Calculated properties

C14H12BClN2O2 (space group C2/m) | r2SCAN+rVV10 | d_NN(H–O) 0.99 Å | d_NN(C–H) 1.08 Å | d_NN(C–N) 1.32 Å | d_NN(B–O) 1.36 Å | minimum C–C interatomic distance 1.37 Å | d_NN(C–Cl) 1.74 Å